Calculated properties

orthorhombic ZrSc$_{5}$ in Amm2, No. 38 / r²SCAN / log-log slope of magnetic moment versus volume 0.30 / bulk modulus of elasticity 61.5 GPa
tetragonal AlHg$_{2}$CuS$_{4}$ in I$\bar{4}$, No. 82 / HSE / calculated band gap 1.3 eV
monoclinic Mn$_{2}$Hf$_{3}$Si$_{4}$ in C2/m, No. 12 / r²SCAN / principal EFG component V$_{zz}$ at the Mn site -2.34 ×10²¹ V/m² / η$_{Q}$(Mn) 1 / unsigned quadrupole coupling constant (QCC) of Mn 18.6 MHz / frequency of the uppermost Mn NQR line 4.94 MHz
ThMo6Te6Se2 in R-3 / HSE / calculated band gap 1.0 eV
Mn2FeO5 in Cmcm / r²SCAN+U / volume 11 Å³ per atom
hexagonal LiPd(0001) covered by tetragonal TaO$_{2}$(100) / r²SCAN+rVV10 / work of separation 1.75 J/m2 / shortest nearest-neighbour distance across the interface 1.84 Å
orthorhombic Sr$_{2}$H$_{3}$F in Pmc2$_{1}$, No. 26 / r²SCAN shifted to the HSE06 gap / lowest photon energy with direct absorption coefficient α$_{dir}$ ≥ 1 μm⁻¹ 5.40 eV / calculated absorption threshold measured from the band-gap energy 0.25 eV / lowest photon energy with direct absorption coefficient α$_{dir}$ ≥ 10 μm⁻¹ 5.53 eV / direct absorption coefficient at 589 nm 0.00 per μm / ideal solar cell efficiency for a 0.5 μm thick absorber with direct absorption only 0.0 %
orthorhombic Pd$_{3}$CoCa$_{5}$LiN$_{2}$ in Pmm2, No. 25 / r²SCAN / largest atomic magnetic moment 1.34 μB / μ$_{0M}$ 0.00 T / magnitude of the spin polarization at the Fermi level 0.00 % / energy advantage of parallel spin alignment over the best alternative arrangement -271 meV per magnetic atom
triclinic Bi$_{4}$O$_{7}$ in P$\bar{1}$, No. 2 / r²SCAN / vibrational contribution to the free energy at 50 K 48 meV per atom / vibrational contribution to the free energy at 100 K 45 meV per atom / vibrational contribution to the free energy at 200 K 29 meV per atom / vibrational contribution to the free energy at 298 K 5 meV per atom / vibrational contribution to the free energy at 600 K -110 meV per atom / vibrational contribution to the free energy at 1000 K -319 meV per atom
tetragonal GaFeLiF$_{6}$ in P4$_{2}$nm, No. 102 / r²SCAN+U shifted to the HSE06 gap / n$_{⊥c}$ (λ = 589 nm) 1.49 / refractive index along the c axis at 589 nm 1.51
orthorhombic Cd$_{2}$MgS$_{3}$ in Cmc2$_{1}$, No. 36, n-type carriers / HSE06 + SOC / S (600 K, doping 1e+18 cm⁻³) -391 μV K⁻¹ / S (600 K, doping 1e+19 cm⁻³) -202 μV K⁻¹ / S (600 K, doping 1e+20 cm⁻³) -66 μV K⁻¹
monoclinic CaHF$_{13}$As$_{2}$ in P2$_{1}$/c, No. 14 / r²SCAN / electron effective mass at 9° from the normal to the ab plane 1.1 m₀ / electron mass 9° off the a-axis 1.1 m₀ / electron m* (∥ b) 1.2 m₀
NaTiO2 in C2/m / r²SCAN+U / volume 11 Å³ per atom
triclinic SbOF$_{3}$ in P$\bar{1}$, No. 2 / r²SCAN+rVV10 / shear modulus G 11.8 GPa / elastic modulus 30.6 GPa / negative ratio of transverse to axial strain 0.30 / crystallographic density D$_{x}$ 4.23 g cm⁻³ / bulk modulus of elasticity 17.4 GPa / universal anisotropy index (5G_V/G$_{R}$ + K$_{V}$/K$_{R}$ − 6) 3.6
monoclinic CsB$_{2}$F$_{8}$ in C2/m, No. 12 / r²SCAN / principal EFG component V$_{zz}$ at the Cs site -2.60 ×10²¹ V/m² / η$_{Q}$(Cs) 0.67 / unsigned quadrupole coupling constant (QCC) of Cs 0.216 MHz / frequency of the uppermost Cs NQR line 0.044 MHz / principal EFG component V$_{zz}$ at the B site 1.18 ×10²¹ V/m² / η$_{Q}$(B) 0.08
monoclinic W$_{3}$As$_{4}$ in C2/m, No. 12 / r²SCAN / W 5d partial density of states at the Fermi level per eV per W atom 0.77 / As 4s partial density of states at the Fermi level per eV per As atom 0.020 / As 4p partial density of states at the Fermi level per eV per As atom 0.15
rhombohedral InZn$_{16}$Y$_{2}$ in R3m, No. 160 / r²SCAN / spectral reflectance R(λ) at 450 nm 70 % / spectral reflectance R(λ) at 550 nm 63 % / spectral reflectance R(λ) at 633 nm 61 % / spectral reflectance R(λ) at 650 nm 61 %
triclinic SnHf$_{3}$Sr$_{4}$O$_{12}$ in P$\bar{1}$, No. 2, Sn-site vacancy (V$_\text{Sn}$) / r²SCAN with HSE06 band edges / ZPL position for electron capture by a center of charge 0 4.01 eV / reorganization energy for electron capture by the q = 0 defect 3.32 eV / avg. phonon energy (e⁻ capture at q = 0) 47 meV / lower-bound Huang-Rhys factor for capture of an electron by the defect with charge 0 71.3 / classical barrier for nonradiative electron capture in the 0 charge state 0.04 eV
trigonal SnMg$_{2}$Rb$_{3}$Br$_{9}$ in P$\bar{3}$m1, No. 164 / r²SCAN+rVV10 / ΔE(VB1–VB2) 0.95 eV
rhombohedral MoTa$_{4}$Te$_{10}$ in R3m, No. 160 / rev-vdW-DF2 / average DOS within approximately ±0.4 eV of the Fermi level 0.587 states/eV per atom
BaMnFeAs2 in I-4m2 / r²SCAN / mean Mn spin magnetic moment including the spin polarization it induces 3.98 μB / mean Fe spin magnetic moment including the spin polarization it induces 3.31 μB
chalcopyrite CdSiP$_{2}$, As-for-Si substitution (As$_\text{Si}$) / DD-RSH-CAM / emission FWHM at 300 K for hole capture in charge state 0 0.28 eV
rhombohedral ThC$_{2}$N$_{4}$ in R$\bar{3}$, No. 148 / r²SCAN / shear modulus G 7 GPa / elastic modulus 20 GPa
tetragonal AlPt$_{5}$Fe$_{4}$ in P4/mmm, No. 123 / r²SCAN + SOC / magnetic polarization J (spin only) 1.20 T
hexagonal Cu$_{2}$BiTe$_{2}$ in P6$_{3}$/mmc, No. 194 / r²SCAN+rVV10 / unsigned quadrupole coupling constant (QCC) of Cu 10.0 MHz / frequency of the uppermost Cu NQR line 5.01 MHz / principal EFG component V$_{zz}$ at the Te site 7.63 ×10²¹ V/m² / η$_{Q}$(Te) 0.00
hexagonal NiHf$_{6}$Te$_{2}$ in P$\bar{6}$2m, No. 189 / r²SCAN / lightness (L*) 75 / a* 1 / CIELAB b* 3 / C* 3
monoclinic Fe$_{2}$La$_{5}$ in C2/c, No. 15 / r²SCAN / C$_{44}$ 15.2 GPa / C$_{55}$ 12.7 GPa / C$_{66}$ 9.0 GPa / C$_{15}$ 5.0 GPa / C$_{25}$ 1.2 GPa / C$_{35}$ 0.1 GPa
rhombohedral BiI$_{3}$ in R$\bar{3}$, No. 148, Bi interstitial (Bi$_\text{i}$) / r²SCAN+rVV10 with HSE06 band edges (remark: further charges may be stable) / emission FWHM at 300 K for electron capture in charge state 0 0.31 eV
orthorhombic Ag$_{2}$GeO$_{3}$ in Cmc2$_{1}$, No. 36 / r²SCAN / band center of the strongest IR absorption 717 cm-1 / integrated IR intensity (strongest peak) 516 km/mol / summed IR intensity ΣI_IR 2922 km/mol / highest polar longitudinal optical phonon frequency 808 cm-1
tetragonal SnCo$_{2}$Mg$_{2}$ in P4/mbm, No. 127 / r²SCAN / bulk resistivity times mean free path along the axis where the product is largest 54.6 ×10⁻¹⁶ Ω m²
trigonal Zn$_{2}$Sr$_{2}$O$_{2}$SeS in P3m1, No. 156, N-for-S substitution (N$_\text{S}$), in the growth limit that most favours this defect / r²SCAN with HSE06 band edges (remark: further charges may be stable) / defect formation enthalpy with the Fermi energy at midgap 1.97 eV
monoclinic GaBiSrS$_{4}$ in P2$_{1}$/m, No. 11 / r²SCAN+rVV10 / ΔE(VB1–VB2) 0.22 eV